BaHfRuAs2 [#119]
functional: PBEsol+DMFT
electronic heat capacity coefficient γ: 7.730 mJ/(mol K²)